First-principles data

DFT-r2SCAN run on NiCaSbH (Pnma) finished: conventional cell volume (16 atoms) = 255.5 Å³, volume per atom = 15.97 Å³
r2SCAN+rVV10 run on MoS2 (C2/m) finished: cell volume V (Z = 4) = 216.6 Å³
HSEsol+SOC run on AlIn3P2As2 (C2) finished: unit-cell volume (16 atoms) = 398.1 Å³
r2SCAN+rVV10 run on TaZrCuS5 (P21/m) finished: unit cell volume = 331.5 Å³, number of formula units Z = 2